Calculated properties

Within TM, MnRuP4 in P2/m (remark: another spin order may be lower) is found to have a net magnetic moment of 1.00 μB per formula unit.

Within DFT-PBE, orthorhombic AlCoHgO4 in Imma, #74 is found to have a net moment of 0.00 μB/formula unit.

Within r2SCAN+rVV10, orthorhombic UAuRbSe3 in Cmcm, #63 (remark: the magnetic order is undecided) is found to have a magnetic moment of 2.00 μB per formula unit.

Within DFT (LDA), trigonal RhIrSrO6 in P-31c, #163 (remark: other calculations of this phase find no net moment) is found to have a net moment per formula unit of 1.57 μB.

tetragonal Pt3Co in P4/mmm, #123 was studied in DFT (LDA), where its magnetic moment equals 2.62 μB/formula unit.

cubic AuPtNb6 in Pm-3, #200 was studied in DFT-r2SCAN, where its net moment equals 0.00 μB/formula unit.

Within DFT-r2SCAN, monoclinic SrAsP2 in C2/m, #12 is found to have a total magnetic moment of 0.00 μB/formula unit.

rhombohedral Co3Pt2 in R-3m, #166 was studied in MS1 (remark: another spin order may be lower), where its total spin moment equals 6.01 μB per formula unit.

Within DFT-HSE06, GeO2 in C2/m is found to have a total magnetic moment of 0.00 μB per formula unit.

Within r2SCAN+rVV10, rhombohedral SnIn4Se2S6 in R3m, #160 is found to have a total magnetic moment of 0.00 μB per formula unit.

Within DFT-r2SCAN, orthorhombic SrK2F4 in Pbam, #55 is found to have a net magnetic moment of 0.00 μB/formula unit.

orthorhombic GaMoGe in Pnma, #62 was studied in DFT-r2SCAN, where its magnetic moment equals 0.9 μB/formula unit.

orthorhombic NbRuO4 in Cmmm, #65 was studied in DFT-PBEsol, where its total spin moment equals 0.94 μB/formula unit.

cubic Sn3Te4 in Pm-3m, #221 was studied in r2SCAN+rVV10, where its net moment per formula unit equals 0.00 μB.

Within PBE+D3(BJ), monoclinic Co5SbO12 in C2/m, #12 (remark: another spin order may be lower) is found to have a total spin moment of 3.92 μB per formula unit.

Within r2SCAN+U, rhombohedral Rh2GaFe3O9 in R-3c, #167 (remark: the magnetic order is undecided) is found to have a total spin moment of 5.00 μB per formula unit.

monoclinic In7AlCu4Fe2 in C2, #5 was studied in DFT-r2SCAN (remark: another spin order may be lower), where its net moment equals 3.99 μB/formula unit.

α-MgH2 was studied in DFT-r2SCAN, where its net magnetic moment equals 0.00 μB per formula unit.

monoclinic Ga2Te3 in Cc, #9 was studied in HSE06+D3, where its net moment equals 0.00 μB/formula unit.

Within r2SCAN+rVV10, triclinic AuAgBr3 in P-1, #2 is found to have a net moment per formula unit of 0.00 μB.

trigonal VW3S6Se2 in P3m1, #156 was studied in DFT (LDA) (remark: another spin order may be lower), where its net magnetic moment equals 0.53 μB per formula unit.

Within DFT-r2SCAN, cubic ReTa3 in Fm-3m, #225 is found to have a total magnetic moment of 0.00 μB per formula unit.

rhombohedral Co2S3O12 in R-3c, #167 was studied in r2SCAN+U, where its magnetic moment equals 0.00 μB per formula unit.

Within rSCAN, cubic Ir2FeGe in Fm-3m, #225 (remark: another spin order may be lower) is found to have a total magnetic moment of 4.63 μB per formula unit.